Computed values

Li₂Si₂O₅ (C2/c) by r2SCAN → cell volume V (36 atoms) 408.6 Å³, volume per atom 11.35 Å³
CaMgCu₄ (F4̄3m) by r2SCAN → cell volume V (Z = 4) 371.0 Å³, volume per atom 15.46 Å³
BaBeGeO₄ (P3) by r2SCAN → cell volume V (Z = 1) 102.2 Å³
Sc₆Y₃GaN₁₀ (Amm2) by PBEsol → cell volume V 485.1 Å³, number of formula units Z 2
TiNbCo₆ (P6̄m2) by MACE-MPA-0 (machine-learned potential) → cell volume V (8 atoms) 96.55 Å³, volume per atom 12.07 Å³
tetragonal MoB by r²SCAN+rVV10+SOC → cell volume V (16 atoms) 163.9 Å³
K₂LiAsO₄ (P2₁/c) by PBEsol → cell volume V (64 atoms) 1004 Å³
zinc blende CdSe by LDA → cell volume V (Z = 4) 217.8 Å³
TaPtTe5 (Cmcm) by r²SCAN+rVV10 → cell volume V (Z = 4) 790.2 Å³
Ge₈SiC (Imm2) by PET-OMAD-S (machine-learned potential) → cell volume V 399.1 Å³, number of atoms in the cell 20, volume per atom 19.95 Å³
Ge2STeSe2 (Cm) by r²SCAN+rVV10 → cell volume V 365.1 Å³, number of formula units Z 2
SrEuAuAs (F4̄3m) by PBE → cell volume V (Z = 4) 432.0 Å³, volume per atom 27.00 Å³